Q: What does r²SCAN give for ErWO₄Br [P-1, #2]?
A: The B0 is 61 GPa.

Q: What does r2SCAN+U give for brownmillerite tetracalcium aluminoferrite?
A: The mean vibrational wavenumber of the Ca sublattice is 211 cm^-1, the mean vibrational wavenumber of the Fe sublattice is 259 cm^-1, the mean vibrational wavenumber of the Al sublattice is 477 cm^-1 and the mean vibrational wavenumber of the O sublattice is 419 cm^-1.

Q: What does r²SCAN give for platinum monosulfide [P4₂/m, #84] (600 K)?
A: The a-axis lattice thermal conductivity is 14 W m-1 K-1, the κph ∥ b is 14 W m-1 K-1 and the κL along c is 13 W m-1 K-1.

Q: What does r²SCAN give for Sr2Pd2Al [Fdd2]?
A: The distance from Pd to its farthest first-shell neighbor is 2.567 Å.